Computed values

## Mg3SnS2Te2 in #123
r2SCAN meta-GGA results
unit-cell volume (8 atoms): 194.1 Å³

## BiSbS3 in Cc
DFT (PBE) results
volume of the conventional unit cell: 586.8 Å³
number of formula units Z: 4

## MnHgSe2 in #166
r2SCAN meta-GGA results
cell volume (hexagonal axes): 291.2 Å³
number of formula units Z: 3
volume per atom: 24.27 Å³

## Hg(AsF6)Br in #1
r2SCAN+rVV10 results
unit cell volume (9 atoms): 143.6 Å³